Crystal & Symmetry & Theory & Remark & Result \\
\hline
C$_{16}$H$_{19}$NO & P$\bar{1}$ & r²SCAN+rVV10 & - & formation energy relative to the convex hull 135 meV atom⁻¹; cohesive energy E$_c$ 4.85 eV/atom; crystal density 1.27 g cm⁻³ \\
LaBiO4 & I41/a & DFT-r2SCAN & - & formation energy relative to the convex hull 27 meV atom⁻¹; cohesive energy E$_c$ 5.08 eV/atom; crystal density 7.60 g cm⁻³; formation enthalpy with spin-orbit coupling -2.077 eV/atom \\
YK$_3$Te$_2$O$_9$ & P6$_3$/mmc & DFT-r2SCAN & - & formation energy relative to the convex hull 0.0 meV atom⁻¹; cohesive energy E$_c$ 4.42 eV/atom; crystal density 4.51 g cm⁻³; formation enthalpy with spin-orbit coupling -1.960 eV/atom \\
C6H6Br3N & P21/m & r²SCAN+rVV10 & - & formation energy relative to the convex hull 183 meV atom⁻¹; cohesive energy E$_c$ 4.45 eV/atom; crystal density 2.52 g cm⁻³ \\
AuAgBaGeS$_4$ & C2 & r²SCAN+rVV10 & - & formation energy relative to the convex hull 10 meV atom⁻¹; cohesive energy E$_c$ 4.09 eV/atom; crystal density 5.56 g cm⁻³; formation enthalpy with spin-orbit coupling -0.888 eV/atom \\
NH$_8$LiP$_2$O$_8$ & P2$_1$/c & r²SCAN+rVV10 & - & formation energy relative to the convex hull 0.0 meV atom⁻¹; cohesive energy E$_c$ 4.32 eV/atom; crystal density 2.06 g cm⁻³ \\
EuBaI$_2$Br$_2$ & P2/c & r²SCAN+rVV10 & - & formation energy relative to the convex hull 94 meV atom⁻¹; cohesive energy E$_c$ 3.90 eV/atom; crystal density 4.80 g cm⁻³; formation enthalpy with spin-orbit coupling -2.140 eV/atom \\
rubidium lithium indium bromide (Rb$_2$LiInBr$_6$) & Fm$\bar{3}$m & r²SCAN+rVV10 & - & formation energy relative to the convex hull 13 meV atom⁻¹; cohesive energy E$_c$ 3.05 eV/atom; crystal density 4.19 g cm⁻³ \\
K2IrTe3O12 & C2/m & DFT-r2SCAN & - & formation energy relative to the convex hull 0.0 meV atom⁻¹; cohesive energy E$_c$ 4.01 eV/atom; crystal density 5.46 g cm⁻³; formation enthalpy with spin-orbit coupling -1.243 eV/atom \\
Ba4PdCuZn2 & P-6m2 & r²SCAN+rVV10 & - & formation energy relative to the convex hull 7 meV atom⁻¹; cohesive energy E$_c$ 2.87 eV/atom; crystal density 4.83 g cm⁻³ \\
Ga$_2$BaTe$_2$Se$_2$ & Cccm & r²SCAN+rVV10 & - & formation energy relative to the convex hull 19 meV atom⁻¹; cohesive energy E$_c$ 3.76 eV/atom; crystal density 5.09 g cm⁻³; formation enthalpy with spin-orbit coupling -1.080 eV/atom \\
C$_4$H$_7$NO$_4$ & P2$_1$ & r²SCAN+rVV10 & - & formation energy relative to the convex hull 109 meV atom⁻¹; cohesive energy E$_c$ 4.65 eV/atom; crystal density 1.75 g cm⁻³ \\
sodium praseodymium telluride (NaPrTe$_2$) & Fd$\bar{3}$m & r²SCAN+rVV10 & 4f levels left out & formation energy relative to the convex hull 0.0 meV atom⁻¹; crystal density 5.22 g cm⁻³; formation enthalpy with spin-orbit coupling -1.563 eV/atom \\
barium hafnium nitride (BaHfN$_2$) & P4/nmm & DFT-r2SCAN & - & formation energy relative to the convex hull 0.0 meV atom⁻¹; cohesive energy E$_c$ 6.07 eV/atom; crystal density 7.97 g cm⁻³; formation enthalpy with spin-orbit coupling -1.574 eV/atom \\
FrRbSeO3 & P-3m1 & DFT-r2SCAN & - & formation energy relative to the convex hull 0.0 meV atom⁻¹; crystal density 5.16 g cm⁻³; formation enthalpy with spin-orbit coupling -1.566 eV/atom \\
cesium silver gallium iodide (CsAgGa$_2$I$_8$) & P$\bar{3}$ & r²SCAN+rVV10 & - & formation energy relative to the convex hull 2 meV atom⁻¹; cohesive energy E$_c$ 2.56 eV/atom; crystal density 4.91 g cm⁻³; formation enthalpy with spin-orbit coupling -0.746 eV/atom \\
NbTiBaNaO$_6$ & F$\bar{4}$3m & DFT-r2SCAN & - & formation energy relative to the convex hull 25 meV atom⁻¹; cohesive energy E$_c$ 6.18 eV/atom; crystal density 5.27 g cm⁻³ \\
GaNaSiO$_4$ & P6$_3$ & DFT-r2SCAN & - & formation energy relative to the convex hull 0.0 meV atom⁻¹; cohesive energy E$_c$ 5.37 eV/atom; crystal density 3.39 g cm⁻³ \\
Au$_3$PoO$_6$ & C2/m & DFT-r2SCAN & - & formation energy relative to the convex hull 52 meV atom⁻¹; cohesive energy E$_c$ 3.32 eV/atom; crystal density 10 g cm⁻³; formation enthalpy with spin-orbit coupling -0.331 eV/atom \\
Rb2AlPu3O12 & C2/m & r²SCAN+U & - & formation energy relative to the convex hull 115 meV atom⁻¹; crystal density 6.29 g cm⁻³ \\
Ga$_3$Cm(BO$_3$)$_4$ & R32 & DFT-r2SCAN & - & formation energy relative to the convex hull 6 meV atom⁻¹; cohesive energy E$_c$ 6.12 eV/atom; crystal density 5.88 g cm⁻³; net magnetic moment 7 μB per formula unit; formation enthalpy with spin-orbit coupling -2.555 eV/atom \\
strontium chromium protactinium sulfide (Sr$_2$CrPaS$_6$) & P2$_1$/c & DFT-r2SCAN & - & formation energy relative to the convex hull 0.0 meV atom⁻¹; cohesive energy E$_c$ 5.00 eV/atom; crystal density 4.62 g cm⁻³; formation enthalpy with spin-orbit coupling -1.890 eV/atom \\
WO$_5$As & C2/c & r²SCAN+U & - & formation energy relative to the convex hull 88 meV atom⁻¹; crystal density 6.13 g cm⁻³ \\
Cd$_2$O$_3$H$_3$Cl & Pnma & DFT-r2SCAN & - & formation energy relative to the convex hull 0.0 meV atom⁻¹; cohesive energy E$_c$ 3.33 eV/atom; crystal density 4.10 g cm⁻³ \\
HgZn(AsO4)(OH) & Pnma & DFT-r2SCAN & - & formation energy relative to the convex hull 0.0 meV atom⁻¹; cohesive energy E$_c$ 3.59 eV/atom; crystal density 6.68 g cm⁻³; formation enthalpy with spin-orbit coupling -1.215 eV/atom \\
V$_2$O$_3$F$_3$ & P1 & r²SCAN+U & - & formation energy relative to the convex hull 16 meV atom⁻¹; crystal density 3.48 g cm⁻³ \\
ZnDyPO & R$\bar{3}$m & DFT-r2SCAN & 4f levels left out & formation energy relative to the convex hull 0.0 meV atom⁻¹; crystal density 6.98 g cm⁻³ \\
copper cadmium gallium selenide (CuCd$_2$GaSe$_4$) & I$\bar{4}$2m & r²SCAN+rVV10 & - & formation energy relative to the convex hull 21 meV atom⁻¹; cohesive energy E$_c$ 3.20 eV/atom; crystal density 5.64 g cm⁻³ \\
Y2Ag3ScTe6 & C2/m & r²SCAN+rVV10 & - & formation energy relative to the convex hull 64 meV atom⁻¹; cohesive energy E$_c$ 4.09 eV/atom; crystal density 6.50 g cm⁻³; formation enthalpy with spin-orbit coupling -0.959 eV/atom \\
orthorhombic RbK2InSb2 & #72 & r²SCAN+rVV10 & - & formation energy relative to the convex hull 24 meV atom⁻¹; cohesive energy E$_c$ 2.37 eV/atom; crystal density 3.53 g cm⁻³; formation enthalpy with spin-orbit coupling -0.551 eV/atom \\
cesium thallium antimonide (Cs$_3$TlSb$_2$) & Ibam & r²SCAN+rVV10 & - & formation energy relative to the convex hull 29 meV atom⁻¹; cohesive energy E$_c$ 2.22 eV/atom; crystal density 5.01 g cm⁻³; formation enthalpy with spin-orbit coupling -0.514 eV/atom \\
vanadium cobalt iridium germanide (V$_2$CoIrGe$_2$) & Pm & DFT-r2SCAN & - & formation energy relative to the convex hull 26 meV atom⁻¹; cohesive energy E$_c$ 5.27 eV/atom; crystal density 9.21 g cm⁻³; formation enthalpy with spin-orbit coupling -0.440 eV/atom \\